DFT results

SrIrP in P213; r2SCAN; net magnetic moment per formula unit 0.00 μB
NbCrW$_{4}$CN$_{5}$ in Pm, No. 6; r2SCAN (remark: another spin order may be lower); net magnetic moment per formula unit 2.56 μB
LiMnFeO4 in Imma; r2SCAN+U; net magnetic moment per formula unit 2.00 μB
RuSiO$_{6}$ in C2, No. 5; r2SCAN+rVV10; net magnetic moment per formula unit 0.00 μB
CaMnTeO$_{6}$ in P312, No. 149; HSE06; net magnetic moment per formula unit 0.00 μB
Ag$_{2}$ZnCoS$_{3}$ in Pm, No. 6; r2SCAN+rVV10; net magnetic moment per formula unit 0.00 μB
Na$_{2}$Ge$_{2}$S$_{5}$ in Cmcm, No. 63; r2SCAN+rVV10; net magnetic moment per formula unit 0.00 μB
Fe2Pd3Pt3 in R-3m; r2SCAN; net magnetic moment per formula unit 9.25 μB